Computed values

LDA gives Zr2Se [P63/mmc] a volume of the unit cell of 123.6 Å³ and a number of formula units Z of 2.
PBE+U predicts that Li2MoO4 [R-3] has a volume of the unit cell (hexagonal axes, 126 atoms) of 1768 Å³.